Experimentally, InTlS2 (R-3m) has a = 3.83, c = 22.23 Å (α-NaFeO2 type, normal conditions, quenched high-pressure phase). PBEsol predicts that InTlS2-II (R-3m) has a lattice constant a of 3.845 Å, a lattice constant c of 21.97 Å, a density of 6.791 g/cm³ and a mean distance to the nearest neighbour of 2.769 Å.
r2SCAN gives OsY2 (I4/mcm) a net magnetic moment of 0.00 μB/atom.
r2SCAN predicts that Sr7LaGe2V6O24 (R-3m) has a formation energy of -2.93 eV/atom.
HSE06+SOC gives conduction electrons in SnHfSr2O6 (P21/c) a highest power factor over relaxation time (300 K) of 6.1 ×10¹⁰ W/(m K² s), a highest power factor over relaxation time (600 K) of 21 ×10¹⁰ W/(m K² s) and a highest power factor over relaxation time (900 K) of 39 ×10¹⁰ W/(m K² s).